First-principles data

Li$_5$NCl$_2$ (No. 166); the Bethe-Salpeter equation for an X-ray absorption spectrum (on r2SCAN's bands); Bethe–Salpeter N 1s photoabsorption cross section at the lowest-energy peak 2.90 Mb